Task: estimate the DFT (PBEsol) result for orthorhombic BaSi2 (Pnma) (remark: doubtful).
Answer: static relative permittivity 20.4

Task: estimate the r²SCAN+rVV10 with HSE06 band edges result for a Te atom occupying a Sb lattice site in orthorhombic antimony(III) selenide (Wyckoff position 4c at (0.25, 0.25, 0.44), growth conditions giving the defect its lowest formation energy) (remark: further charges may be stable; The perfect crystal gains by a distortion that a defect or a carrier set off in another calculation, so it is probably unstable at 0 K, and these numbers are for the undistorted form).
Answer: defect formation energy with E_F halfway between the VBM and CBM 1.18 eV

Task: estimate the r2SCAN meta-GGA result for SrCuAlGe2 (I-4m2).
Answer: unscreened free-electron (Drude) plasma energy 3.44 eV, minimum principal-axis bare plasma energy ħω_p,min 3.12 eV, lowest plasmon excitation energy 14.38 eV, total solar absorptance of an opaque surface 50 %, light transmittance τ_v of a 10 nm layer 24 % and width of the photon-energy range with hyperbolic dispersion 0.00 eV

Task: estimate the PET-OMat-S (machine-learned potential) result for Sc2Zn2Sn (Cmmm).
Answer: bulk modulus 74 GPa